Cu₂InO₄ (space group I4₁/a, No. 88) was studied in HSE06 hybrid DFT, where its computed bandgap energy equals 1.74 eV.
RbK₅P₂ (space group P3m1, No. 156) ((0001)-plane biaxial strain: +0.75%) was studied in r2SCAN meta-GGA, where its wavenumber of the lowest-lying optical phonon at the Brillouin zone centre (negative if imaginary) equals 49.91 cm⁻¹.